{"formula": "Ca2PtGa", "sg": "R3m", "xc": "r2SCAN+rVV10", "volume-normalised absorption cross-section of a small spherical particle in water over 400–700 nm [μm²/μm³]": 44, "volume-normalised absorption cross-section of a small spherical particle in water over 700–1350 nm [μm²/μm³]": 8.7}
{"formula": "Fr2MoF6", "sg": "I4/mmm", "xc": "r2SCAN+U", "energy above hull (E_hull) [meV/atom]": 0.0, "density [g cm⁻³]": 5.39, "spin-orbit-corrected formation energy per atom [eV/atom]": -2.962}
{"formula": "BaIr2As2", "sg": "C2/c", "xc": "r2SCAN meta-GGA", "unscreened intraband plasma energy [eV]": 2.22, "minimum Drude plasma frequency over polarization directions [eV]": 1.86, "energy of the lowest plasmon mode [eV]": 12.67, "α_s (opaque sample) [%]": 53, "daylight transmittance of a 10 nm film [%]": 35, "hyperbolic bandwidth [eV]": 0.00}
{"formula": "Rb2Ag2PdCl6", "sg": "C2/m", "xc": "r2SCAN+rVV10 shifted to the HSE06 gap", "long-wavelength limit of the optical refractive index n_∞": 1.87, "electronic dielectric constant": 3.51, "n(589 nm)": 1.94, "Δn(λ → ∞)": 0.175, "birefringence at 589 nm": 0.225, "V_d": 16}